DFT results

monoclinic ytterbium bismuth oxide (YbBi<sub>2</sub>O<sub>4</sub>) [P2<sub>1</sub>/m, monoclinic] | r2SCAN+rVV10 | unit cell volume (14 atoms) 226.4 Å³ | volume per atom 16.17 Å³
TaAg2 [Cmcm] | PET-OMat-S (machine-learned potential) | unit cell volume (12 atoms) 211.4 Å³
orthorhombic sodium calcium selenide (Na<sub>2</sub>CaSe<sub>2</sub>) [Pbcn, orthorhombic] | r2SCAN+rVV10 | unit cell volume 561.8 Å³ | number of atoms in the cell 20
TlInS2 [I222] | PET-OMat-S (machine-learned potential) | unit cell volume (16 atoms) 432.1 Å³
orthorhombic magnesium cadmium telluride (MgCdTe<sub>2</sub>) [Pmc2<sub>1</sub>, orthorhombic] | r2SCAN+D4 | unit cell volume 273.0 Å³ | number of formula units Z 2
monoclinic BaTeCl<sub>6</sub> [C2, monoclinic] | WC (remark: doubtful) | unit cell volume (16 atoms) 448.7 Å³
rhombohedral calcium nickel silicide (CaNiSi<sub>2</sub>) [R-3m, rhombohedral] | MACE-MPA-0 (machine-learned potential) | unit cell volume (hexagonal axes, Z = 3) 207.8 Å³ | volume per atom 17.32 Å³
Ga2AlInO6 [R3] | DFT (PBEsol) | unit cell volume (hexagonal axes) 301.8 Å³ | number of formula units Z 3 | volume per atom 10.06 Å³
monoclinic magnesium rhodium fluoride (MgRhF<sub>5</sub>) [C2/c, monoclinic] | DFT (r2SCAN) | unit cell volume (28 atoms) 340.8 Å³ | volume per atom 12.17 Å³
orthorhombic Na<sub>4</sub>Br<sub>2</sub>IClF<sub>4</sub> [Amm2, orthorhombic] | DFT (r2SCAN) | unit cell volume (Z = 2) 489.4 Å³
tetragonal vanadium monophosphide [I4<sub>1</sub>md, tetragonal] | r2SCAN+rVV10 | unit cell volume 104.7 Å³ | number of formula units Z 4
orthorhombic calcium niobium sulfide (Ca<sub>3</sub>Nb<sub>2</sub>S<sub>7</sub>) [Cmc2<sub>1</sub>, orthorhombic] | r2SCAN+rVV10 | unit cell volume (Z = 4) 1044 Å³
trigonal actinium plutonium zirconium oxide (AcPuZrO<sub>6</sub>) [P-31c, trigonal] | DFT (r2SCAN) | unit cell volume 290.5 Å³ | number of atoms in the cell 18
witherite (BaCO3) [Pnma] | r2SCAN+rVV10 | unit cell volume 298.2 Å³ | number of formula units Z 4
hexagonal Co-Ni-Cu compound CoNi<sub>4</sub>Cu<sub>5</sub> [P-6m2, hexagonal] | PET-MAD-S 1.6 (machine-learned potential) | unit cell volume 108.1 Å³ | number of formula units Z 1
trigonal Ni-Zn-In-Sn compound NiZnInSn [P3m1, trigonal] | DFT (PBE) | unit cell volume 78.80 Å³ | number of formula units Z 1